Simulation summary

We ran r²SCAN + spin-orbit coupling on ZrCrLi2S4 (space group P2/m) and found that its theoretical maximum energy product is 17 kJ/m³ and its spin magnetisation is 0.30 T.